Computed values

Calculations on hexagonal La2NiPtP2 (P-6m2, no. 187) with r2SCAN yield a plasma energy ħω_p along a of 3.3 eV and a c-axis plasma frequency of 1.7 eV.
Calculations on ScNi2 on a ZnO(10-10) substrate with r²SCAN with HSE06 band edges (remark: this method failed its lab check) yield an n-SBH of -0.16 eV and a p-SBH of 2.66 eV.
Calculations on MgZr(PO4)2·4H2O (P-1) with r²SCAN+rVV10 yield a net magnetic moment μ of 0.00 μB per atom.
With r2SCAN, we obtain for trigonal SnNb6S8 (P-3, no. 147) a bare intraband plasma frequency ħω_p of 2.07 eV, a lowest unscreened intraband plasma energy over electric-field directions of 0.56 eV, a position of the lowest plasmon resonance of 21.33 eV, a fraction of incident sunlight absorbed by an opaque specimen of 54 %, a visible light transmittance of a 10 nm film of 29 % and a hyperbolic spectral bandwidth Δ(ħω) of 0.39 eV.
With r2SCAN, we obtain for K2Mg5Sn3 (I4/mmm) a plasma frequency of 1.43 eV, a Fermi velocity v_F (rms) of 2.60 ×10⁵ m/s, a ρ·λ of 69.6 ×10⁻¹⁶ Ω m², a min. plasma freq. of 0.42 eV, an ω_p,max of 1.72 eV and a resistivity scaling figure of merit ρλ for the best axis of 48.3 ×10⁻¹⁶ Ω m².
With r²SCAN+rVV10, we obtain for rhombohedral YAgS2 (R-3m, no. 166) an average Bader charge of Ag of 0.37 e, an average Bader charge of Y of 2.05 e and an average Bader charge of S of -1.21 e.
With r2SCAN, we obtain for rhombohedral Sc4AgZn3 (R-3m, no. 166) a rigidity modulus of 45 GPa and a tensile modulus of 114 GPa.
With r2SCAN, we obtain for monoclinic Li3Cd2RhO6 (C2/m, no. 12) an average Bader charge of Li of 0.91 e, an average Bader charge of Cd of 1.26 e, an average Bader charge of Rh of 1.76 e and an average Bader charge of O of -1.16 e.